Crystal; Space group; Case; Functional; Remark; Result
Ta₅WRu₄; P4/mmm; (110) face, d_slab = 9.0 Å; r²SCAN; -; "mean distance to the nearest neighbour 2.636 Å; distance between the film's outermost nuclei 6.808 Å; shortest distance between two atoms 2.512 Å"
IGZO; R3m; +1.5% biaxial (101̄0) strain at constant perpendicular cell length; HSE; -; "mean distance to the nearest neighbour 2.007 Å; shortest distance from O to its first shell of neighbours 1.924 Å; longest distance from O to its first shell of neighbours 2.214 Å"
Hf3SiN; Cmcm; (110) surface, 6.4 Å film; r²SCAN; -; "mean distance to the nearest neighbour 2.241 Å; distance between the film's outermost nuclei 5.326 Å; shortest distance between two atoms 2.062 Å"
TaVCu6Zn4; I4/mmm; +1.2% shear strain between [110] and [001]; r²SCAN; -; "mean distance to the nearest neighbour 2.576 Å; shortest distance from Ta to its first shell of neighbours 2.656 Å; longest distance from Ta to its first shell of neighbours 2.705 Å"
Mg2Cd3S5; R-3m; (11-20) surface, 3.8 Å film; r²SCAN; -; "mean distance to the nearest neighbour 2.430 Å; distance between the film's outermost nuclei 2.170 Å; shortest distance between two atoms 2.393 Å"
MnCo₃Al₄; P4/mmm; (110) face, d_slab = 8.0 Å; GGA-PBEsol; -; "mean distance to the nearest neighbour 2.417 Å; distance between the film's outermost nuclei 6.232 Å; shortest distance between two atoms 2.374 Å"
VIn2F4; I4/mmm; -; GGA-PBEsol; doubtful; "mean distance to the nearest neighbour 2.183 Å; lattice constant a 3.852 Å; lattice constant c 16.12 Å; mean distance from the In site to its 9 nearest neighbours 3.058 Å"
SnS2; -; sheet, +2% biaxial strain in its plane; r²SCAN; -; "mean distance to the nearest neighbour 2.595 Å; height between the outermost atoms 2.874 Å; shortest distance from S to its first shell of neighbours 2.595 Å; longest distance from S to its first shell of neighbours 2.595 Å"